When Ba2NiHg (R3m) is calculated with vdW-DF3-opt2, the volume of the unit cell (hexagonal axes, 12 atoms) is 446.1 Å³ and the volume per atom is 37.17 Å³.